DFT results

In experiments on VAu4 (I4/m), the saturation moment per atom is 0.2 μB (0 K, approximate value, ordered alloy). Within WC, VAu4 (C2/m) is found to have a net magnetization of 0.0 μ_B/atom.
Ag2InAsSe4 (P1) was studied in r²SCAN+rVV10, where its normalized first moment of the occupied As 4s projected density of states about the VBM equals -10.96 eV, its electron occupation of the 4p subshell per arsenic atom equals 2.8, its electron occupation of the 4p subshell per selenium atom equals 4.5 and its normalized first moment of the occupied Se 4p projected density of states about the VBM equals -3.38 eV.
Within DFT-r2SCAN, Ta2Co2InSb (I-42d) is found to have an E above hull of 17 meV/atom, a cohesive energy of 5.26 eV atom⁻¹, a ρ_calc of 11.5 g/cm^3 and a formation energy per atom including spin-orbit coupling of -0.202 eV atom⁻¹.
Within a fit to the RPA's screening (on r²SCAN's bands), Mg2Cd2TeSe3 (C2) is found to have an inverse screening length of 1.15 Å⁻¹.
BaMg2P2 (P-3m1) was studied in G₀W₀@r²SCAN (with r²SCAN's spin-orbit coupling added), where its calculated smallest direct gap from G0W0 with spin-orbit coupling equals 2.80 eV and its calculated G₀W₀+SOC gap difference E_g(direct) − E_g(fundamental) equals 0.66 eV.
Within r²SCAN+rVV10, Ba3In2O6 (001) (I4/mmm)/SrZrO3 (010) (Pnma) is found to have a separation work of 2.63 J m-2, a smallest cross-interface atomic separation of 2.11 Å and an interface dipole Δ of -1.20 eV.
Within DFT-r2SCAN, TiNi5Si (P4/mmm) is found to have an electron occupation of the 3d subshell per titanium atom of 2.9, a band center ε_3d − E_F of occupied Ti states of -3.10 eV, an electron occupation of the 3d subshell per nickel atom of 8.9, a band center ε_3d − E_F of occupied Ni states of -2.62 eV, an electron occupation of the 3p subshell per silicon atom of 3.2 and a band center ε_3p − E_F of occupied Si states of -4.78 eV.
Zr3Pd3Al2Ga (Amm2) (ordered Amm2 structure with 33% unlike-atom pairs) was studied in OFR2, where its power reflection coefficient at 589 nm equals 59.26 %, its index of refraction n for 589 nm light equals 3.479, its imaginary refractive index (589 nm) equals 3.754, its index of refraction n for 193 nm light equals 1.375 and its imaginary refractive index (193 nm) equals 1.988.